First-principles data

Compound & Space group & Method & Magnetic moment [μB per formula unit] \\
\hline
K1 Li1 Se1 & P4/nmm, no. 129 & r2SCAN & 0.00 \\